Simulation summary

Task: estimate the r²SCAN result for the (110) surface plane of AlCs3Ge2O7 (C2/c) (a half-occupied layer of Cs4O2 termination above Ge).
Answer: surface energy 0.40 J/m^2

Q: What does r²SCAN give for Ti4Pt5Zn (P4/mmm)?
A: The ω_p is 4.50 eV, the v_F,rms is 5.10 ×10⁵ m/s, the resistivity–mean free path product (ρλ) is 13.1 ×10⁻¹⁶ Ω m², the smallest principal plasma frequency is 3.67 eV, the maximum plasma energy ħω_p is 4.86 eV and the electrical resistivity times electron mean free path (ρ·λ) for transport along the best axis is 11.1 ×10⁻¹⁶ Ω m².